[r2SCAN meta-GGA] Sr₃Sn₂Si₂ in Immm: volume of the conventional unit cell = 415.9 Å³, number of formula units Z = 2, volume per atom = 29.71 Å³
[vdW-DF-cx] Au₄Ag₅In₃ in P3m1: cell volume = 221.1 Å³, number of atoms in the cell = 12, volume per atom = 18.42 Å³